r2SCAN+rVV10 with HSE06 band edges gives F vacancy in Sn5(BF4)F9 (P21/c) (site 4e at 0.12 0.02 0.5, in the growth that favours it most) (remark: further charges may be stable) a defect formation energy at the valence band maximum (q = +1) of -1.69 eV, a defect formation energy at the valence band maximum (q = 0) of 1.34 eV and a defect formation energy at the valence band maximum (q = -1) of 4.40 eV.

r²SCAN predicts that monoclinic Cu₂Ag₂AuZn₂ (C2/m) has a spectral position of the reflectivity minimum of 420 nm and a reflectance at the local minimum of the reflection spectrum of 48 %.